formula & space group & theory & result \\
\hline
Zn2AsH & P4/mmm, #123 & GGA-PBEsol & unit cell volume 55.61 Å³; number of atoms in the cell 4; volume per atom 13.90 Å³ \\
platinum (Pt) & - & EAM (force field) & cell volume V (4 atoms) 60.24 Å³; volume per atom 15.06 Å³ \\
defect chalcopyrite zinc gallium selenide & I-4, #82 & PET-OMat-S (machine-learned potential) & conventional cell volume 351.7 Å³; number of formula units Z 2 \\
indium gallium oxide InGaO3 & R-3, #148 & GGA-PBE & conventional cell volume (hexagonal axes) 346.2 Å³; number of formula units Z 6 \\
Mg2TiNbIr2Zn2 & P-4m2, #115 & rev-vdW-DF2 & volume of the conventional unit cell 123.8 Å³; number of atoms in the cell 8 \\
WCl4 & C2/m & AM05 & unit cell volume 993.6 Å³; number of atoms in the cell 20 \\
scandium oxide Sc4O3 & Pm-3m, #221 & r²SCAN & unit cell volume 89.04 Å³; number of atoms in the cell 7 \\
erbium copper germanide Er3Cu4Ge4 & Immm, #71 & r²SCAN & conventional cell volume 374.4 Å³; number of formula units Z 2 \\
sodium lithium bismuth chloride NaLi2BiCl6 & R3, #146 & WC & unit cell volume (hexagonal axes, Z = 3) 704.5 Å³ \\
intermetallic LaCuZnGa2 & I-4m2, #119 & r2SCAN+SOC & unit cell volume 189.2 Å³; number of atoms in the cell 10 \\
intermetallic ScRh3In2 & Cmmm, #65 & r²SCAN & cell volume 196.6 Å³; number of formula units Z 2 \\
intermetallic Pt3ZnAl2 & P4/mmm, #123 & r²SCAN & volume of the conventional unit cell (Z = 1) 85.86 Å³ \\
intermetallic Hf2NiCu3Ga2 & P3m1, #156 & PET-OMat-S (machine-learned potential) & cell volume V (8 atoms) 119.7 Å³ \\
KCu7O4 & C2/m & SevenNet-l3i5 (machine-learned potential) & volume of the unit cell 354.5 Å³; number of formula units Z 2; volume per atom 14.77 Å³ \\
lead yttrium oxide PbY2O4 & Fd-3m, #227 & r²SCAN & cell volume (Z = 8) 941.9 Å³ \\
hafnium ruthenium nickel silicide HfRuNiSi2 & I-4m2, #119 & MACE-MPA-0 (machine-learned potential) & volume of the conventional unit cell 146.5 Å³; number of atoms in the cell 10 \\
intermetallic Sr2AgAu5Ga8 & I4mm, #107 & GGA-PBEsol & unit cell volume 650.8 Å³; number of atoms in the cell 32; volume per atom 20.34 Å³ \\
palladium (Pd) & - & r²SCAN & volume of the unit cell (4 atoms) 59.87 Å³ \\
AlSiO3 & P-31m & r²SCAN & volume of the unit cell (10 atoms) 107.4 Å³ \\
Zr2I3Br & Pmn21 & r2SCAN+rVV10 & unit cell volume 369.6 Å³; number of atoms in the cell 12; volume per atom 30.80 Å³ \\
RbScF2BrCl & I4/mmm, #139 & BEEF-vdW & unit cell volume (24 atoms) 617.0 Å³ \\
magnesium nickel germanide MgNi5Ge3 & P63/mcm, #193 & r²SCAN & cell volume V (18 atoms) 222.8 Å³ \\
osmium gallium silicide Os2Ga5Si & Cmm2, #35 & r²SCAN & unit-cell volume 558.7 Å³; number of formula units Z 4 \\
intermetallic Ti5Ru4Al & P4/mmm, #123 & MACE-MPA-0 (machine-learned potential) & unit cell volume (10 atoms) 148.6 Å³ \\
Cs3SbBr6 & P42/m, #84 & r2SCAN+rVV10 & volume of the conventional unit cell 755.0 Å³; number of formula units Z 2 \\
intermetallic SrGa & P-1, #2 & r²SCAN & cell volume V 235.3 Å³; number of formula units Z 4 \\
BaSb2Te4 & Cmcm & r2SCAN+rVV10 & cell volume 992.3 Å³; number of atoms in the cell 28 \\
BiBr2I & C2/m, #12 & MACE-MPA-0+D3(BJ) (machine-learned potential) & unit-cell volume 624.9 Å³; number of atoms in the cell 16; volume per atom 39.05 Å³ \\
magnesium copper oxide MgCu3O4 & Amm2, #38 & rev-vdW-DF2 & volume of the conventional unit cell (Z = 2) 185.1 Å³ \\
barium lead tin oxide BaPbSn2O6 & Pmm2, #25 & SevenNet-0 (machine-learned potential) & volume of the unit cell 145.4 Å³; number of formula units Z 1 \\
intermetallic Pd2AuIn4 & C2/m, #12 & BLYP & unit cell volume 343.8 Å³; number of atoms in the cell 14 \\
AcP & P63/mmc & r²SCAN & volume of the unit cell 253.8 Å³; number of atoms in the cell 8 \\